crystal, space group, functional, volume of the conventional unit cell [Å³], number of atoms in the cell
InGa2P2As, I-4m2, r2SCAN, 273.8, 12